* junction between GaAs1−xSbx (x = 0.75) and AlAs1−xSbx (x = 0.4375), (001) orientation, at the in-plane lattice constant of InP: HSE06 with spin–orbit coupling barrier height for electrons going from GaAs0.25Sb0.75 to AlAs0.5625Sb0.4375 0.155 eV, barrier height for holes going from GaAs0.25Sb0.75 to AlAs0.5625Sb0.4375 0.764 eV, calculated band gap of GaAs0.25Sb0.75 0.634 eV, calculated band gap of AlAs0.5625Sb0.4375 1.553 eV
* monoclinic CuAuSe2S2 [P2_1/m]: r2SCAN average volume per atom 21.3 Å^3/atom